Within r²SCAN, HfFe2 (Fd-3m) is found to have a net magnetic moment of 3.68 μB per formula unit. Mn2FeGaAl2 (P4/mmm) was studied in r²SCAN (remark: the magnetic order is undecided), where its net moment equals 0.00 μB per formula unit. HfTaMn2 (Fm-3m) was studied in HSE06, where its magnetic moment per formula unit equals 0.50 μB. Within r²SCAN, manganese aluminum boride MAB phase (remark: other calculations of this phase find no net moment) is found to have a total magnetic moment per formula unit of 3.66 μB. Within PBE+U, CaFe3Mn4O12 (R-3) is found to have a total spin moment of 0.00 μB per formula unit. Within r2SCAN+rVV10, KSrSb (Pnma) is found to have a magnetic moment of 0.00 μB/formula unit. Within r²SCAN, LiAl(CN2)2 (Pmma) is found to have a magnetic moment of 0.00 μB per formula unit. Within HSE06, Li3Ba2NbN4 (Pnnm) is found to have a magnetic moment of 0.00 μB/formula unit. Gd4SiS3 (I4/mmm) was studied in r²SCAN, where its total magnetic moment equals 0.00 μB per formula unit. TaMnCo2 (P4/mmm) was studied in r²SCAN, where its total spin moment per formula unit equals 6.0 μB. Within r²SCAN, O3-NaVS2 (R-3m) is found to have a net moment of 2.0 μB/formula unit. Ba3Fe2O5S (P4/mmm) was studied in PBE (remark: another spin order may be lower), where its net moment equals 8.32 μB per formula unit. Within r²SCAN, Ti3C (P3m1) is found to have a magnetic moment of 0.00 μB/formula unit. Within r2SCAN+rVV10, InAlS2 (I4/mcm) is found to have a net magnetic moment per formula unit of 0.00 μB. orthorhombic SrCuO2 was studied in r²SCAN (remark: other calculations of this phase find no net moment), where its total magnetic moment per formula unit equals 0.99 μB. Within r²SCAN, Co2NiPt3Cu6 (C2/m) (remark: another spin order may be lower) is found to have a net magnetic moment per formula unit of 4.59 μB. Cd2ZnTe3 (C2) was studied in r2SCAN+rVV10, where its net magnetic moment equals 0.00 μB per formula unit. Within r²SCAN, Cr2FeN (Cmcm) is found to have a magnetic moment of 0.00 μB per formula unit. Y2ZnFe3 (R-3m) was studied in MS1 (remark: another spin order may be lower), where its net moment equals 4.99 μB/formula unit. Within r²SCAN, hexagonal gallium phosphide is found to have a net magnetic moment of 0.00 μB/formula unit. Ta3IrGe2C (Fd-3m) was studied in PBEsol, where its net magnetic moment equals 0.00 μB/formula unit. La2Au2Cd (P4/mbm) was studied in r2SCAN+rVV10, where its net moment equals 0.00 μB/formula unit. Within r²SCAN, CaZnGa4O8 (F-43m) is found to have a magnetic moment of 0.00 μB/formula unit. Within r²SCAN, NbMnRuGa (F-43m) (remark: other calculations of this phase find no net moment) is found to have a total spin moment of 0.99 μB per formula unit. Bi2MgO4 (P42/mbc) was studied in r2SCAN+rVV10, where its magnetic moment per formula unit equals 0.00 μB. Within WC, diiron silicide (P-3m1) (remark: other calculations of this phase find no net moment) is found to have a magnetic moment of 2.01 μB/formula unit. Cs3Mo5S10Cl3 (P21) was studied in r²SCAN, where its total magnetic moment equals 0.00 μB per formula unit. KCo(SO4)2 (C2/m) was studied in r2SCAN+U, where its net magnetic moment equals 0.00 μB/formula unit. Mn2GeO6 (Cmmm) was studied in r²SCAN, where its magnetic moment equals 0.00 μB/formula unit. Within PBEsol, Ba4In6O13 (Iba2) is found to have a net magnetic moment of 0.00 μB per formula unit. Within r2SCAN+rVV10, Co2NbSe3 (P21/m) is found to have a total magnetic moment of 0.00 μB/formula unit. Within vdW-DF-C09, Mn3Ge (R-3m) (remark: another spin order may be lower) is found to have a total spin moment of 7.00 μB per formula unit.